Calculations on TlAg2PS4 (I-42m) with r2SCAN+rVV10 yield a magnetic moment of 0.00 μB/formula unit.